Computed values

We ran r2SCAN on RaRu2Xe5F22 (Fmmm) and found that its total magnetic moment per formula unit is 6.0 μB.